ordered GaSb₀.₇₅As₀.₂₅ [P4̄3m, no. 215] by DFT-LDA -> electronic DOS in a window of about ±0.4 eV centered on the Fermi energy 0.039 states/eV per atom, VRH shear modulus G 34.46 GPa, aggregate Young's modulus Y (VRH) 86.56 GPa, mixing energy relative to GaSb and GaAs in the F4̄3m structure 22.13 meV atom⁻¹, νH 0.256, HV (empirical estimate) 5.204 GPa
MoHf₂SiC₄ [P3m1, no. 156], Sb at the Hf position (SbHf) (site 1 of 2), 1 in 8 by DFT (PBEsol) (remark: doubtful) -> electronic DOS in a window of about ±0.4 eV centered on the Fermi energy 0.438 states/eV per atom